Within M06-SX, MgIn$_2$SnN$_4$ (space group I-42m) is found to have a volume of the conventional unit cell of 232.8 Å³ and a number of formula units Z of 2. Within MS-PBEl, Ba$_2$AgMg (space group Amm2) is found to have a volume of the conventional unit cell (Z = 2) of 333.1 Å³. Within PET-OMat-S (machine-learned potential), Ni3SO6 (space group R3) is found to have a volume of the conventional unit cell (hexagonal axes) of 281.4 Å³, a number of formula units Z of 3 and a volume per atom of 9.379 Å³. rock-salt CaTe (space group Fm-3m) was studied in GGA-PBEsol, where its volume of the conventional unit cell (Z = 4) equals 250.0 Å³. Rb$_3$LiPb$_2$O$_6$ (space group C2/m) was studied in r²SCAN+rVV10, where its volume of the conventional unit cell equals 376.1 Å³ and its number of formula units Z equals 2. Within r²SCAN+rVV10, alpha-GeSe (space group Pnma) is found to have a volume of the conventional unit cell (8 atoms) of 189.2 Å³. Within TM, Ti3C2 (space group R-3m) is found to have a volume of the conventional unit cell (hexagonal axes, 15 atoms) of 179.4 Å³. Within GGA-PBE, HfCrN2 (space group P-6m2) is found to have a volume of the conventional unit cell (4 atoms) of 40.51 Å³ and a volume per atom of 10.13 Å³. Within PET-OMat-S+D3(BJ) (machine-learned potential), rhombohedral BiI$_3$ is found to have a volume of the conventional unit cell (hexagonal axes) of 1011 Å³, a number of atoms in the cell of 24 and a volume per atom of 42.12 Å³. Within r2SCAN meta-GGA, Mg$_2$PdF$_6$ (space group P-31m) is found to have a volume of the conventional unit cell of 105.9 Å³, a number of formula units Z of 1 and a volume per atom of 11.77 Å³. Y3CuZn2 (space group Cmmm) was studied in r2SCAN meta-GGA, where its volume of the conventional unit cell equals 264.0 Å³, its number of atoms in the cell equals 12 and its volume per atom equals 22.00 Å³. Within r2SCAN meta-GGA, Ni$_4$SiGe$_3$ (space group Pm) is found to have a volume of the conventional unit cell of 103.5 Å³ and a number of formula units Z of 1. YInGaSb3 (space group C2/m) was studied in GGA-PBEsol, where its volume of the conventional unit cell (24 atoms) equals 618.4 Å³. Within SevenNet-l3i5 (machine-learned potential), CsNa$_3$La$_2$Ru$_2$O$_{12}$ (space group P-4m2) is found to have a volume of the conventional unit cell of 314.2 Å³ and a number of formula units Z of 1. MgZn$_2$Ga$_2$O$_6$ (space group R3m) was studied in GGA-PBEsol, where its volume of the conventional unit cell (hexagonal axes, 33 atoms) equals 365.9 Å³. Ta$_2$V$_3$Os (space group R-3m) was studied in r2SCAN meta-GGA, where its volume of the conventional unit cell (hexagonal axes) equals 271.8 Å³ and its number of atoms in the cell equals 18.